Computed values

## AlInO₃ (R3̄c)
SevenNet-l3i5 (machine-learned potential) results
cell volume (hexagonal axes): 307.8 Å³
number of atoms in the cell: 30
volume per atom: 10.26 Å³

## ZrSe₂ (P4₂/nmc)
GFN1-xTB (tight binding) results
cell volume (Z = 2): 143.1 Å³
volume per atom: 23.85 Å³

## Co₂Ga₉ (P2₁/c)
r2SCAN results
cell volume (22 atoms): 333.3 Å³

## Ti₂Sn₃S₄Se₆ (P3m1)
rev-vdW-DF2 results
cell volume: 349.7 Å³
number of formula units Z: 1
volume per atom: 23.31 Å³

## Hf₅Ni₃ (P4/mmm)
PET-OMat-S (machine-learned potential) results
cell volume: 140.2 Å³
number of atoms in the cell: 8

## Bi2Ge2O7 (C2/m)
r2SCAN results
cell volume (22 atoms): 324.4 Å³

## TaRh₂B₄ (Immm)
PBEsol results
cell volume: 131.0 Å³
number of atoms in the cell: 14
volume per atom: 9.355 Å³

## Y₂N (I4₁/amd)
SevenNet-0 (machine-learned potential) results
cell volume: 249.3 Å³
number of formula units Z: 4

## Cu₄Ge₂Te₃Se₃ (P1)
MACE-MPA-0 (machine-learned potential) results
cell volume: 299.9 Å³
number of atoms in the cell: 12

## B2 YZn
BLYP results
cell volume (Z = 1): 47.27 Å³

## PbHg2ZnS4 (R3m)
r2SCAN results
cell volume (hexagonal axes): 628.9 Å³
number of formula units Z: 3

## pre-perovskite PbTiO3 (I4/m)
PBEsol results
cell volume: 578.9 Å³
number of formula units Z: 8

## Sr3Co2O4Cl2 (I4/mmm)
r2SCAN results
cell volume: 348.8 Å³
number of formula units Z: 2

## Ni₂AgSb (Fm3̄m)
PBEsol results
cell volume: 227.3 Å³
number of atoms in the cell: 16

## GeSi₂C₂ (R3m)
PET-MAD-S 1.6 (machine-learned potential) results
cell volume (hexagonal axes): 373.1 Å³
number of formula units Z: 6
volume per atom: 12.44 Å³

## Nb₂CN (C2/m)
r2SCAN results
cell volume: 176.3 Å³
number of atoms in the cell: 16

## BiPtRh₂O₆ (Cmmm)
r2SCAN results
cell volume (Z = 2): 239.2 Å³

## Rb₃Cr₂Se₄ (C2/c)
r2SCAN+rVV10 results
cell volume (36 atoms): 1131 Å³

## Cu₁₂GaGe₃ (Fmm2)
r2SCAN results
cell volume (64 atoms): 788.8 Å³
volume per atom: 12.33 Å³

## AgAlS₂ (P4₂/m)
PET-MAD-S 1.6 (machine-learned potential) results
cell volume (8 atoms): 219.5 Å³

## MnFeP₂ (Pmc2₁)
PET-OMat-S (machine-learned potential) results
cell volume: 92.43 Å³
number of atoms in the cell: 8

## CaAg₄Sb₂ (R3̄m)
r2SCAN results
cell volume (hexagonal axes): 469.6 Å³
number of formula units Z: 3

## InMo (Pm-3m)
PBE results
cell volume (2 atoms): 36.44 Å³
volume per atom: 18.22 Å³

## Au₂Sb₃ (R3̄m)
r2SCAN+D4 results
cell volume (hexagonal axes, 30 atoms): 719.4 Å³